Q: What does r2SCAN meta-GGA give for the (0001) hexagonal Au₂Ga₂Sb surface (P6₃/mmc) (film thickness 6.4 Å)?
A: The electron work function is 4.34 eV.

Task: estimate the HSE06 hybrid DFT result for K2NiH4 (I4/mmm).
Answer: calculated E_g (direct) 3.137 eV

Q: What does GGA-PBEsol give for In3Al3P5As (P3m1)?
A: The softest optical mode frequency at q = 0 (negative if unstable) is 35.65 cm^-1, the isotropic average of the lattice thermal conductivity tensor at 300 K is 18.35 W/mK, the κ_ph(300 K) perpendicular to the c axis is 23.00 W/mK and the average lattice thermal conductivity of the isotopically pure crystal at 300 K is 18.38 W/mK.

Task: estimate the r2SCAN+SOC result for electrons in LiYCu2P2 (P-3m1) (remark: The undoped crystal's own electrons and holes change the coefficient by 10 μV/K or more up to 10²⁰ per cm³ at 300 K, up to 10²¹ at 600 K and up to 10²¹ at 900 K, and the second set's often at heavier doping and lower temperature too. Those values hang on the overlap, and on giving electrons and holes the same relaxation time. r2SCAN can close a real gap. HSE06 gives these bands no gap).
Answer: max. power factor/τ (T = 300 K) 1.4 ×10¹⁰ W/(m K² s), max. power factor/τ (T = 600 K) 5.5 ×10¹⁰ W/(m K² s) and max. power factor/τ (T = 900 K) 12 ×10¹⁰ W/(m K² s)

Q: What does r2SCAN shifted to the HSE06 gap give for monoclinic KRu(SO₄)₂ (C2/m)?
A: The refractive index at 589 nm in a direction 18° from the a axis is 1.71, the refractive index at 589 nm at 13° to the c axis is 1.77 and the index of refraction for b-polarized light (589 nm) is 1.88.

Q: What does r2SCAN+rVV10 give for monoclinic C₈H₅NO₃ (P2₁/c)?
A: The calculated minimum direct band gap is 2.03 eV.

Task: estimate the r2SCAN meta-GGA result for the (100) monoclinic Sr₂Ir(OH)₈ surface (P2₁/c) (outermost layer H (out of OH), subsurface O, H, O (out of OH) and Sr).
Answer: sphere-integrated magnetic moment of the topmost iridium atoms 0.49 μB

Q: What does r2SCAN with HSE06 band edges give for Li incorporated on the Be sublattice in chalcopyrite BeSnAs₂ (growth conditions giving the lowest defect formation energy)?
A: The defect formation energy of the 0 charge state for E_F at the valence band edge is 1.07 eV and the defect formation energy of the -1 charge state for E_F at the valence band edge is 1.10 eV.

Q: What does r2SCAN+rVV10 give for monoclinic In₃BiTe (P2₁/m)?
A: The minimum In–Te interatomic distance is 2.95 angstrom and the minimum In–Bi interatomic distance is 2.98 angstrom.

Q: What does r2SCAN+rVV10 give for rhombohedral InP₂S₆ (R3)?
A: The electric field gradient (EFG) V_zz at indium nuclei is -1.76 ×10²¹ V/m², the In quadrupolar asymmetry parameter η_Q is 0.00, the magnitude of C_Q(In) is 32.8 MHz and the max. NQR freq. (In) is 5.47 MHz.

Task: estimate the r2SCAN, against HSE06's band edges result for Ti incorporated on the Ag sublattice in tetragonal silver indium sulfide.
Answer: min(E_T − E_V, E_C − E_T) for the deepest defect level 0.68 eV, defect emission peak energy 0.50 eV and classical capture barrier 0.22 eV

Task: estimate the r2SCAN meta-GGA result for monoclinic erbium tantalate (P2/c).
Answer: strongest infrared line wavenumber 660 cm^-1, intensity of the strongest IR band 1069 km/mol, sum of IR intensities 5745 km/mol and highest polar longitudinal optical phonon frequency 833 cm^-1

Task: estimate the r2SCAN with HSE06 band edges result for an interstitial H atom in rhombohedral TlCd(NO₂)₃ (R3).
Answer: charge-state transition level (+1/0) referenced to the VBM 1.96 eV, donor ionization energy (+1/0) 1.90 eV, acceptor ionization energy (0/−1) 2.41 eV and charge-state transition level (0/−1) under the CBM 1.45 eV

Task: estimate the DSH result for orthorhombic Mg₂CdZnTe₄ (Amm2).
Answer: calculated widest DOS gap near the Fermi level E_F 2.764 eV and calculated energy separation between the highest filled and lowest empty states 2.764 eV

Task: estimate the r2SCAN meta-GGA result for YRh3As (I4mm).
Answer: mean net atomic charge of Y from Bader analysis 1.81 e, mean net atomic charge of Rh from Bader analysis -0.55 e and mean net atomic charge of As from Bader analysis -0.14 e

Q: What does r2SCAN meta-GGA give for trigonal AgWSbO₆ (P3̄1c)?
A: The electron effective mass in the ab plane is 0.47 m0 and the c-axis electron effective mass is 7.1 m0.

Q: What does DFT-LDA give for the (110) surface of Ti5Ni3 (P4/mmm) (6.3 Å film)?
A: The electron work function is 3.88 eV.

Task: estimate the r2SCAN meta-GGA result for orthorhombic aluminum arsenate (Cmmm).
Answer: m_e* (DOS) 0.35 m0, N_C (300 K) 5.2e+18 per cm³, energy of the next conduction band above the lowest one 3.55 eV, hole effective mass 1.4 m0, hole DOS mass m_dh 1.4 m0 and valence-band effective DOS at 300 K 4e+19 per cm³

Task: estimate the HSE06 hybrid DFT result for Ti on Ga's site next to interstitial O in β-Ga2O3 (C2/m).
Answer: charge-state transition level (+2/+1) referenced to the VBM 0.71 eV, charge-state transition level (+2/+1) under the CBM 3.48 eV, charge-state transition level (+1/−1) referenced to the VBM 2.44 eV and charge-state transition level (+1/−1) under the CBM 1.74 eV

Q: What does GGA-PBEsol give for the (001) monoclinic PtSeTe surface (P2₁/m) (film thickness 13.6 Å)?
A: The mean nearest-neighbour distance is 2.564 angstrom, the slab thickness between the outermost nuclei is 12.03 angstrom and the separation of the closest pair of atoms is 2.539 angstrom.

Task: estimate the r2SCAN+rVV10 result for the cubic CoSi₂(111)/SnSe(111) [Cmcm] interface (remark: this method failed a lab check: work of separation).
Answer: work of separation 0.99 J m⁻²

Q: What does GGA-PBEsol give for cubic ZrRuCoMg (F4̄3m) (with the lattice vectors of ZrRuCoAl)?
A: The calculated band-gap energy is 0.00 eV.

Q: What does r2SCAN meta-GGA give for tetragonal CaBiUO₂ (I4mm)?
A: The magnetic moment is 0.39 μB/atom.

Task: estimate the r2SCAN+U result for triclinic Cu₉Ti₂O₆(B₂O₅)₂(BO₃)₂ (P1̄).
Answer: magnetic moment 0.00 μB/atom

Q: What does r2SCAN meta-GGA give for tetragonal V₂Fe₃Al (P4/mmm) (remark: doubtful)?
A: The DOS near E_F (about ±0.2 eV) is 0.797 states/eV per atom, the spin polarization near the Fermi level is -2.27 % and the highest spin moment of any atom is 1.552 μB.

Task: estimate the r2SCAN+D3(BJ)-ATM result for monoclinic Ca₂Sn₃O₈ (C2/m).
Answer: ΔE_f -2.38 eV atom⁻¹

Q: What does r2SCAN meta-GGA give for Zr4GeSi (P4/mcc)?
A: The ΔE_f is -0.82 eV atom⁻¹.

Q: What does HSE06 hybrid DFT give for Ag incorporated on the Cu sublattice in orthorhombic IrCu₂Al₄ (Cmmm) (dopant: Ag, 25%)?
A: The DOS near E_F (about ±0.4 eV) is 0.191 states/eV per atom.

Task: estimate the r2SCAN meta-GGA result for orthorhombic Pd₅PtSb₂ (Pbam).
Answer: density of states at the Fermi energy 0.81 per eV per atom

Task: estimate the r2SCAN shifted to the HSE06 gap result for triclinic In₁₁Sb₃O₂₄ (P1).
Answer: static refractive index n(0) 2.01, high-frequency dielectric constant 4.02, index of refraction at 589 nm 2.06, long-wavelength Δn 0.015, double refraction for 589 nm light 0.012 and direct-transition absorption onset at α = 1 × 10⁴ cm⁻¹ 3.15 eV

Task: estimate the r2SCAN+rVV10 result for K2BaCd2Te4 (C2/m).
Answer: m_h* along c 0.38 m0, hole effective mass along the b axis 1.0 m0 and effective mass of holes normal to the (100) plane 5.0 m0

Q: What does r2SCAN meta-GGA give for monoclinic LaCoN₃ (C2/m)?
A: The bulk modulus is 82 GPa.